First-principles data

When Li4BrCl3 [Pm-3m] is calculated with DFT-r2SCAN, the magnetic moment is 0.00 μB per formula unit.
We ran DFT-r2SCAN on La2ScAlO6 [R-3] and found that its magnetic moment is 0.00 μB per formula unit.
We ran r2SCAN+rVV10 on PaUO5 [Ima2] and found that its magnetic moment is 0.00 μB per formula unit.
When Rb2MgMnF6 [P4/mmm] is calculated with DSH (remark: not the ground state), the magnetic moment is 5.0 μB per formula unit.
We ran r2SCAN+rVV10 on Fr2Pb2O3 [I2_13] and found that its magnetic moment is 0.00 μB per formula unit.
We ran revPBE on Fe2P [P-62m] and found that its magnetic moment is 2.96 μB per formula unit.
We ran DFT-HSE06 on Ga4GeSb2Te [I-42m] and found that its magnetic moment is 0.00 μB per formula unit.
We ran r2SCAN+rVV10 on Cs3BAs2 [Immm] and found that its magnetic moment is 0.00 μB per formula unit.
When CoZn3Fe8O16 [P-4m2] is calculated with PBE+U (remark: other calculations of this phase find no net moment), the magnetic moment is 36.99 μB per formula unit.
We ran DFT-PBEsol on FeNiB2 [P2_1/c] and found that its magnetic moment is 0.18 μB per formula unit.
We ran DFT-r2SCAN on BiMnS2Br [C2/m] and found that its magnetic moment is 0.00 μB per formula unit.
When CuGa2GeO6 [P1] is calculated with DFT-r2SCAN, the magnetic moment is 1.0 μB per formula unit.
We ran r2SCAN+rVV10 on Cs2Te3 [Cmc2_1] and found that its magnetic moment is 0.00 μB per formula unit.
When half-Heusler MnPtSn [F-43m] is calculated with vdW-DF-cx, the magnetic moment is 3.6 μB per formula unit.
When CdAlSbTe [Pmn2_1] is calculated with DFT-HSE06, the magnetic moment is 0.00 μB per formula unit.
When MgZr2N3 [Pnma] is calculated with DFT-r2SCAN, the magnetic moment is 0.00 μB per formula unit.
When BaAg2S2 [I4/mmm] is calculated with DFT-HSE06, the magnetic moment is 0.00 μB per formula unit.
We ran mBEEF on Fe3CoNi8 [Cmmm] (remark: another spin order may be lower) and found that its magnetic moment is 16.64 μB per formula unit.
We ran DFT-r2SCAN on CrTa2VO8 [Cmmm] and found that its magnetic moment is 0.00 μB per formula unit.
We ran DFT-r2SCAN on sodium stannate [C2/c] and found that its magnetic moment is 0.00 μB per formula unit.
When KUO3 [Pm-3m] is calculated with DFT-PBEsol (remark: other calculations of this phase find no net moment), the magnetic moment is 1.0 μB per formula unit.
We ran r2SCAN+D4 on SbTeSe [C2/m] and found that its magnetic moment is 0.00 μB per formula unit.
We ran DFT-PBE on PtSnSe [Pca2_1] and found that its magnetic moment is 0.00 μB per formula unit.
When ThCoNiH2 [P6_3/mmc] is calculated with DFT-r2SCAN, the magnetic moment is 0.00 μB per formula unit.